DFT results

| Formula | Space group | Functional | Result |
|---|---|---|---|
| α-quartz SiO2 | P3121 | BKS (force field) | volume of the unit cell 114.3 Å³; number of atoms in the cell 9; volume per atom 12.70 Å³ |
| CaRbSbBr6 | #162 | r2SCAN | volume of the unit cell 683.8 Å³; number of atoms in the cell 18 |
| strontium scandium silver telluride (SrScAgTe3) | #63 | r2SCAN | volume of the unit cell 707.5 Å³; number of atoms in the cell 24; volume per atom 29.48 Å³ |
| La3RuSi | Pm-3m | SCAN | volume of the unit cell (Z = 1) 152.9 Å³ |
| VCsP2O7 | #14 | r2SCAN+U | volume of the unit cell (Z = 4) 627.9 Å³ |
| c-boron monoarsenide | - | BLYP | volume of the unit cell 116.3 Å³; number of atoms in the cell 8; volume per atom 14.54 Å³ |
| Ga5InBSb7 | #160 | HSE06 | volume of the unit cell (hexagonal axes) 1183 Å³; number of formula units Z 3; volume per atom 28.17 Å³ |
| Mg4ZnO5 | C2/m | r2SCAN+rVV10 | volume of the unit cell 372.4 Å³; number of formula units Z 4 |